We ran r²SCAN+rVV10 on trigonal PuMg$_{2}$Bi$_{2}$ [P$\bar{3}$m1, No. 164] and found that its energy above the convex hull is 0.0 meV atom⁻¹, its atomization energy per atom is 2.98 eV per atom, its density of states at the Fermi energy is 0.37 per eV per atom, its γ$_{bare}$ is 4.30 mJ/(mol K²), its crystal density is 7.91 g cm⁻³ and its ΔH$_{f}$ (incl. SOC) is -0.425 eV per atom.
We ran PBEsol+DMFT on rocksalt TiN ((111)-plane biaxial strain: -1%) and found that its Sommerfeld parameter γ is 2.260 mJ/(mol K²). Measurements on unstrained TiN (B1, Fm-3m) find a Sommerfeld coefficient of 3.3 mJ/(mol K²) (low-temperature specific heat).
When trigonal MnNi$_{2}$Ga$_{2}$ [P$\bar{3}$m1, No. 164] is calculated with DFT (r2SCAN), the energy above the convex hull is 72 meV atom⁻¹, the atomization energy per atom is 3.96 eV per atom, the density of states at the Fermi energy is 0.40 per eV per atom, the γ$_{bare}$ is 4.65 mJ/(mol K²) and the crystal density is 7.54 g cm⁻³.
We ran DFT (r2SCAN) on trigonal Ni$_{6}$GaAl$_{2}$ [P$\bar{3}$m1, No. 164] and found that its energy above the convex hull is 80 meV atom⁻¹, its atomization energy per atom is 4.60 eV per atom, its density of states at the Fermi energy is 0.63 per eV per atom, its γ$_{bare}$ is 13.32 mJ/(mol K²) and its crystal density is 7.78 g cm⁻³.
When ferropseudobrookite (FeTi$_{2}$O$_{5}$) is calculated with a learned potential, harmonic, on a structure that the potential relaxed and DFT didn't, the upper-to-lower edge frequency ratio of the lowest phonon band gap (machine-learning potential, 1 if no gap) is 1, the zero-point energy from a machine-learned potential is 70.6 meV atom⁻¹ and the vibrational contribution to the entropy at T = 298 K (ML potential) is 139.2 J/(mol K).
We ran r²SCAN, harmonic, at constant volume on monoclinic Ga$_{3}$Al$_{5}$O$_{12}$ [Cm, No. 8] and found that its constant-volume heat capacity at 298 K (r2SCAN, harmonic approximation) is 334 J/(mol K).
When Au4Ge [P4/nbm] is calculated with DFT (r2SCAN), the energy above the convex hull is 84 meV atom⁻¹, the atomization energy per atom is 3.43 eV per atom, the density of states at the Fermi energy is 0.22 per eV per atom, the γ$_{bare}$ is 2.60 mJ/(mol K²), the crystal density is 15.33 g cm⁻³ and the ΔH$_{f}$ (incl. SOC) is 0.085 eV per atom.
We ran DFT (r2SCAN) on Pd9Ge2Bi [P4/mmm] and found that its energy above the convex hull is 70 meV atom⁻¹, its atomization energy per atom is 4.21 eV per atom, its density of states at the Fermi energy is 0.25 per eV per atom, its γ$_{bare}$ is 7.1 mJ/(mol K²), its crystal density is 11.63 g cm⁻³ and its ΔH$_{f}$ (incl. SOC) is -0.282 eV per atom.
When Nb4Co2C [Fd-3m] is calculated with DFT (r2SCAN), the heat capacity C$_{v}$ at 50 K is 30.8 J/(mol K), the heat capacity C$_{v}$ at 100 K is 88.9 J/(mol K), the heat capacity C$_{v}$ at 200 K is 135.8 J/(mol K), the heat capacity C$_{v}$ at 298 K is 152.6 J/(mol K), the heat capacity C$_{v}$ at 600 K is 168.0 J/(mol K) and the heat capacity C$_{v}$ at 1000 K is 172.2 J/(mol K).
When hexagonal EuAgP [P6$_{3}$/mmc, No. 194] is calculated with DFT (r2SCAN), the energy above the convex hull is 0.0 meV atom⁻¹, the atomization energy per atom is 3.71 eV per atom, the density of states at the Fermi energy is 0.13 per eV per atom, the γ$_{bare}$ is 0.93 mJ/(mol K²) and the crystal density is 7.27 g cm⁻³.
When Ca5Bi3F [I4/mcm] is calculated with r²SCAN+rVV10, the vibrational entropy at 50 K is 56.7 J/(mol K), the vibrational entropy at 100 K is 144.9 J/(mol K), the vibrational entropy at 200 K is 273.6 J/(mol K), the vibrational entropy at 298 K is 356.4 J/(mol K), the vibrational entropy at 600 K is 510.3 J/(mol K) and the vibrational entropy at 1000 K is 623.7 J/(mol K).
When monoclinic InGaN$_{2}$ [Cm, No. 8] is calculated with DFT (r2SCAN), the linear CTE α$_{avg}$ (300 K) is 3.734 ppm/K, the Grüneisen γ(300 K) is 0.790, the C$_{p}$ at 300 K is 74.80 J/(mol K) and the 298.15 K entropy is 77.92 J/(mol K).
When tetragonal SrPd$_{2}$Al$_{9}$ [I4$_{1}$/amd, No. 141] is calculated with DFT (r2SCAN), the energy above the convex hull is 22 meV atom⁻¹, the atomization energy per atom is 3.96 eV per atom, the density of states at the Fermi energy is 0.39 per eV per atom, the γ$_{bare}$ is 11.0 mJ/(mol K²) and the crystal density is 4.33 g cm⁻³.
We ran DFT (r2SCAN) on thortveitite-type Cd$_{2}$V$_{2}$O$_{7}$ and found that its vibrational entropy at 50 K is 26 J/(mol K), its vibrational entropy at 100 K is 78 J/(mol K), its vibrational entropy at 200 K is 176 J/(mol K), its vibrational entropy at 298 K is 252 J/(mol K), its vibrational entropy at 600 K is 415 J/(mol K) and its vibrational entropy at 1000 K is 547 J/(mol K).
We ran PBEsol+DMFT on orthorhombic BaCo$_{2}$Ga$_{5}$ [Immm, No. 71] and found that its Sommerfeld parameter γ is 12.104 mJ/(mol K²).
When trigonal Ti$_{2}$PtS$_{2}$Se$_{4}$ [P3m1, No. 156] is calculated with PBEsol+DMFT, the Sommerfeld parameter γ is 3.951 mJ/(mol K²).